First-principles data

crystal, symmetry, theory, result, observed
Ti3NiS6, "P-31c, No. 163", DFT-r2SCAN, highest phonon frequency 404 cm-1; mean phonon frequency 234 cm-1; Debye temperature of the mean phonon frequency 449 K; widest phonon gap 19 cm-1; zero point energy 43.6 meV/atom; isochoric specific heat at 298 K 0.563 J/(g K), -
V2O3, P-1, r²SCAN+U, highest phonon frequency 766 cm-1; highest longitudinal phonon frequency at gamma 753 cm-1; mean phonon frequency 384 cm-1; Debye temperature of the mean phonon frequency 737 K; widest phonon gap 0 cm-1; zero point energy 71.4 meV/atom, V2O3 (R-3c): Debye temperature = 580 K
InCuPt2, "P4/mmm, No. 123", DFT-r2SCAN, highest phonon frequency 217 cm-1; mean phonon frequency 124 cm-1; Debye temperature of the mean phonon frequency 237 K; widest phonon gap 0 cm-1; zero point energy 23.0 meV/atom; isochoric specific heat at 298 K 0.170 J/(g K), -
Ag3SbTe3, "R-3, No. 148", r²SCAN+rVV10, highest phonon frequency 151 cm-1; highest longitudinal phonon frequency at gamma 147 cm-1; mean phonon frequency 85 cm-1; Debye temperature of the mean phonon frequency 163 K; widest phonon gap 0 cm-1; zero point energy 15.8 meV/atom, -